First-principles data

Task: estimate the DFT-r2SCAN result for monoclinic KBaPb₂Hf₂TiTaS₁₂ (Pm).
Answer: cell volume (20 atoms) 470.2 Å³